DFT results

Compound & Space group & Method & Result \\
\hline
MgAgGa2 & I4/mmm & r2SCAN & closest Ag–Ga contact distance 2.84 angstrom; distance between nearest gallium atoms 2.91 angstrom; closest Mg–Ga contact distance 2.91 angstrom \\
ScNiIn & P$\bar{6}$2m, no. 189 & r2SCAN & closest Ni–In contact distance 2.60 angstrom; closest Sc–Ni contact distance 2.81 angstrom \\
HfTaMo$_{2}$ & P4/mmm, no. 123 & r2SCAN & closest Ta–Mo contact distance 2.78 angstrom; closest Hf–Mo contact distance 2.87 angstrom \\
U3Ni4Si4 & Immm & r2SCAN & closest Ni–Si contact distance 2.26 angstrom; closest U–Ni contact distance 3.00 angstrom; closest U–Si contact distance 3.02 angstrom \\